Formula & Symmetry & Functional & Conventional cell volume [Å³] & Number of formula units Z & Volume per atom [Å³] \\
\hline
orthorhombic K$_{4}$Ga$_{3}$BC$_{4}$ & Imm2 & DFT (PBEsol) & 387.0 & 2 & 16.13 \\